With GGA-PBEsol, we obtain for MnTiB (Fmmm) a volume of the unit cell of 240.0 Å³ and a number of atoms in the cell of 24. Calculations on PtFe5 (Cmmm) with HSE06 hybrid DFT yield a unit-cell volume of 157.3 Å³ and a number of atoms in the cell of 12. Calculations on BiAgSr2 (Pm-3m) with PET-OMat-S (machine-learned potential) yield a conventional cell volume of 531.0 Å³ and a number of atoms in the cell of 16. With DFT-LDA, we obtain for CuNiIn2 (P4/mmm) a unit cell volume of 60.84 Å³ and a number of formula units Z of 1. With DFT-LDA, we obtain for Ga2InNSb2 (Cm) a cell volume (12 atoms) of 270.8 Å³. With GGA-PBE, we obtain for NiYC2 (Amm2) a volume of the conventional unit cell (8 atoms) of 97.92 Å³. With r2SCAN meta-GGA, we obtain for Ga2Co3Mg (P4/mmm) a unit cell volume (6 atoms) of 74.88 Å³ and a volume per atom of 12.48 Å³. Calculations on U3Si (Pm-3m) with PET-OMat-S (machine-learned potential) yield a volume of the unit cell of 76.75 Å³ and a number of atoms in the cell of 4. With r2SCAN meta-GGA, we obtain for lead pyroarsenate (Pb2As2O7) (C2/m) a cell volume (22 atoms) of 363.4 Å³ and a volume per atom of 16.52 Å³. Calculations on strontium hafnium oxide (SrHfO3) (R3m) with SCAN yield a unit-cell volume (hexagonal axes, Z = 3) of 208.7 Å³. Calculations on WO3 (Amm2) with r2SCAN meta-GGA yield a volume of the unit cell of 111.7 Å³ and a number of atoms in the cell of 8. Calculations on W2NbGe2Si4 (I4mm) with r2SCAN meta-GGA yield a conventional cell volume (18 atoms) of 257.8 Å³ and a volume per atom of 14.32 Å³. Calculations on CaB2ZrO6 (R-3c) with SCAN+rVV10 yield a unit cell volume (hexagonal axes, 60 atoms) of 681.8 Å³. With r2SCAN+rVV10, we obtain for rhombohedral caesium germanium chloride (R3m) a volume of the unit cell (hexagonal axes) of 461.6 Å³ and a number of atoms in the cell of 15. With r2SCAN meta-GGA, we obtain for RhSr4O6 (R-3c) a unit cell volume (hexagonal axes, 66 atoms) of 970.9 Å³. Calculations on CuAgNi4 (Amm2) with HISS (remark: doubtful) yield a volume of the conventional unit cell (Z = 2) of 159.1 Å³ and a volume per atom of 13.26 Å³. Calculations on Sn3GeSSe7 (Cm) with r2SCAN+D3(BJ) yield a unit-cell volume of 601.0 Å³, a number of formula units Z of 2 and a volume per atom of 25.04 Å³. With r2SCAN+rVV10, we obtain for BaMg3Cd2Bi4 (P-3m1) a volume of the unit cell of 306.5 Å³ and a number of atoms in the cell of 10. Calculations on GaZnNi3MnBaGeAs (P4/nmm) with r2SCAN meta-GGA yield a unit cell volume of 310.9 Å³ and a number of formula units Z of 2. With MS0, we obtain for PbSnSSe (Pmmn) a conventional cell volume of 216.7 Å³ and a number of atoms in the cell of 8. Calculations on FeAuI4 (I-4) with AM05 (remark: not the ground state) yield a cell volume V (12 atoms) of 430.0 Å³ and a volume per atom of 35.83 Å³. Calculations on BaFeO3 (Pm-3m) with DFT-LDA yield a unit-cell volume (Z = 1) of 57.76 Å³. Calculations on InSc2Ba3LiAs2O5 (I-4m2) with r2SCAN meta-GGA yield a unit-cell volume (Z = 2) of 516.3 Å³. Calculations on Pt2MgSi (P21) with r2SCAN meta-GGA yield a cell volume V (Z = 2) of 122.7 Å³.